r2SCAN+rVV10 predicts that BaSrMgSbP [Cmc21, no. 36] (calculated at 300 K) has a wavenumber below which vibrational modes carry 50% of the heat current of 40 cm⁻¹ and a wavenumber below which vibrational modes carry 90% of the heat current of 125 cm⁻¹.

DFT-r2SCAN gives RhSbS [Pca21] (at 600 K) a wavenumber below which vibrational modes carry 50% of the heat current of 66 cm⁻¹ and a wavenumber below which vibrational modes carry 90% of the heat current of 127 cm⁻¹.

DFT-r2SCAN gives BeAlSiO4(OH) [P21/c] (at 300 K) a wavenumber below which vibrational modes carry 50% of the heat current of 102 cm⁻¹.

r2SCAN+rVV10 predicts that InAlS3 [Cmc21, no. 36] (calculated at 600 K) has a wavenumber below which vibrational modes carry 50% of the heat current of 59 cm⁻¹ and a wavenumber below which vibrational modes carry 90% of the heat current of 133 cm⁻¹.

DFT-r2SCAN predicts that K2HfF6 (potassium hafnium fluoride) [C2/c, no. 15] (calculated at 300 K) has a wavenumber below which vibrational modes carry 50% of the heat current of 49 cm⁻¹ and a wavenumber below which vibrational modes carry 90% of the heat current of 311 cm⁻¹.

r2SCAN+rVV10 predicts that CaSn4Te5 [Immm, no. 71] (calculated at 300 K) has a wavenumber below which vibrational modes carry 50% of the heat current of 52 cm⁻¹ and a wavenumber below which vibrational modes carry 90% of the heat current of 92 cm⁻¹.

DFT-r2SCAN predicts that Ca5Ge3O11 [P-1] (at 300 K) has a wavenumber below which vibrational modes carry 50% of the heat current of 58 cm⁻¹ and a wavenumber below which vibrational modes carry 90% of the heat current of 206 cm⁻¹.

DFT-r2SCAN predicts that D03 TaW3 (calculated at 300 K) has a wavenumber below which vibrational modes carry 50% of the heat current of 124 cm⁻¹ and a wavenumber below which vibrational modes carry 90% of the heat current of 172 cm⁻¹.

DFT-r2SCAN gives Mg2B24C [P-4n2, no. 118] (calculated at 300 K) a wavenumber below which vibrational modes carry 50% of the heat current of 139 cm⁻¹ and a wavenumber below which vibrational modes carry 90% of the heat current of 359 cm⁻¹.

DFT-r2SCAN predicts that BaCaV2O7 [Pnma, no. 62] (calculated at 300 K) has a wavenumber below which vibrational modes carry 50% of the heat current of 65 cm⁻¹ and a wavenumber below which vibrational modes carry 90% of the heat current of 607 cm⁻¹.

DFT-r2SCAN predicts that Cu2SiSeS2 [Imm2, no. 44] (calculated at 300 K) has a wavenumber below which vibrational modes carry 50% of the heat current of 34 cm⁻¹ and a wavenumber below which vibrational modes carry 90% of the heat current of 110 cm⁻¹.

DFT-r2SCAN gives zircon lutetium vanadate (calculated at 600 K) a wavenumber below which vibrational modes carry 50% of the heat current of 68 cm⁻¹ and a wavenumber below which vibrational modes carry 90% of the heat current of 314 cm⁻¹.

DFT-r2SCAN predicts that CaB4S7 [Pmn21, no. 31] (calculated at 300 K) has a wavenumber below which vibrational modes carry 50% of the heat current of 134 cm⁻¹ and a wavenumber below which vibrational modes carry 90% of the heat current of 345 cm⁻¹.

DFT-r2SCAN gives CaAl2As2O7 [R32, no. 155] (calculated at 600 K) a wavenumber below which vibrational modes carry 50% of the heat current of 71 cm⁻¹ and a wavenumber below which vibrational modes carry 90% of the heat current of 183 cm⁻¹.

DFT-r2SCAN gives BaCrSe2F [P21/m] (at 600 K) a wavenumber below which vibrational modes carry 50% of the heat current of 41 cm⁻¹ and a wavenumber below which vibrational modes carry 90% of the heat current of 128 cm⁻¹.

DFT-r2SCAN gives CaFe2O4-type strontium yttrate (calculated at 300 K) a wavenumber below which vibrational modes carry 50% of the heat current of 71 cm⁻¹ and a wavenumber below which vibrational modes carry 90% of the heat current of 193 cm⁻¹.

DFT-r2SCAN predicts that orthorhombic bismuth metasilicate [Cmc21, no. 36] (calculated at 300 K) has a wavenumber below which vibrational modes carry 50% of the heat current of 112 cm⁻¹ and a wavenumber below which vibrational modes carry 90% of the heat current of 447 cm⁻¹.

r2SCAN+rVV10 predicts that Pd(SO4)2 [C2/m, no. 12] (calculated at 600 K) has a wavenumber below which vibrational modes carry 90% of the heat current of 354 cm⁻¹.

r2SCAN+U+rVV10 gives CaPbMnCl6 [P-31c, no. 163] (calculated at 300 K) a wavenumber below which vibrational modes carry 50% of the heat current of 27 cm⁻¹ and a wavenumber below which vibrational modes carry 90% of the heat current of 137 cm⁻¹.

r2SCAN+rVV10 gives vacancy-ordered double perovskite cesium hexachlorotellurate(IV) (calculated at 300 K) a wavenumber below which vibrational modes carry 50% of the heat current of 29 cm⁻¹ and a wavenumber below which vibrational modes carry 90% of the heat current of 231 cm⁻¹.

r2SCAN+rVV10 gives CaSb2Te4 [R-3m, no. 166] (calculated at 300 K) a wavenumber below which vibrational modes carry 50% of the heat current of 39 cm⁻¹ and a wavenumber below which vibrational modes carry 90% of the heat current of 91 cm⁻¹.

r2SCAN+rVV10 gives BaCdSbF [P4/nmm, no. 129] (calculated at 300 K) a wavenumber below which vibrational modes carry 50% of the heat current of 32 cm⁻¹ and a wavenumber below which vibrational modes carry 90% of the heat current of 77 cm⁻¹.

DFT-r2SCAN predicts that olivine-type NaTbGeO4 (calculated at 300 K) has a wavenumber below which vibrational modes carry 50% of the heat current of 52 cm⁻¹ and a wavenumber below which vibrational modes carry 90% of the heat current of 130 cm⁻¹.

r2SCAN+U predicts that SrFe2(P2O7)2 [P-1, no. 2] (calculated at 300 K) has a wavenumber below which vibrational modes carry 50% of the heat current of 78 cm⁻¹ and a wavenumber below which vibrational modes carry 90% of the heat current of 253 cm⁻¹.